Calculated properties

Formula	Space group	Method	Result
Ca$_{2}$CoNbO$_{6}$	P2$_{1}$/m, No. 11	r²SCAN+U	unit cell volume (Z = 2) 232.2 Å³
Y$_{4}$Rh$_{7}$Ge$_{6}$	Im$\bar{3}$m, No. 229	DFT-r2SCAN	unit cell volume 583.8 Å³; number of formula units Z 2; volume per atom 17.17 Å³
InSe	F-43m	PBE+D3(BJ)	unit cell volume 275.4 Å³; number of formula units Z 4
AuPSn$_{2}$O$_{6}$	Pmm2, No. 25	MACE-MPA-0 (machine-learned potential)	volume of the unit cell 135.3 Å³; number of atoms in the cell 10; volume per atom 13.53 Å³